Computed values

r2SCAN+U predicts that perovskite terbium manganite has a Curie temperature without 4f moments of 105 K, a mean field temperature without 4f moments of 167 K, a Curie Weiss temperature without 4f moments of 167 K, a magnon bandwidth of 45 meV, a spin wave stiffness of 38 meV Å² and an exchange stiffness of 1.1 pJ/m.